SevenNet-0 (machine-learned potential) gives MgZrPbO5 (P-1) a unit-cell volume (16 atoms) of 212.2 Å³.
PET-OMat-S (machine-learned potential) gives TaVO4 (Cmmm) a unit-cell volume (Z = 2) of 138.5 Å³.
r²SCAN predicts that Pd4GeSi (P4/mmm) has a unit-cell volume of 95.37 Å³ and a number of formula units Z of 1.
r2SCAN+D4 predicts that BiSiTe3 (R-3) has a unit-cell volume (hexagonal axes) of 1021 Å³, a number of formula units Z of 6 and a volume per atom of 34.03 Å³.
r2SCAN+rVV10 predicts that MgSbTe (P3m1) has a unit-cell volume (78 atoms) of 2521 Å³.
r²SCAN gives YBeScO4 (Pnma) a unit-cell volume of 336.6 Å³ and a number of formula units Z of 4.
MACE-MPA-0 (machine-learned potential) gives cubic potassium chlorostannate (Fm-3m) a unit-cell volume (Z = 4) of 1064 Å³.
r²SCAN gives SmPdSn (Pnma) a unit-cell volume (12 atoms) of 274.3 Å³.
vdW-DF3-opt1 gives CsRbHBr (R3m) a unit-cell volume (hexagonal axes, Z = 3) of 420.0 Å³.
GGA-PBEsol gives Mn3Sn (P63/mmc) a unit-cell volume (8 atoms) of 105.9 Å³.
r2SCAN+D3(BJ)-ATM predicts that YScGe2 (Pmc21) has a unit-cell volume (8 atoms) of 165.7 Å³.
r2SCAN0 gives Rb2SiF2Cl4 (C2/m) a unit-cell volume (18 atoms) of 447.6 Å³ and a volume per atom of 24.87 Å³.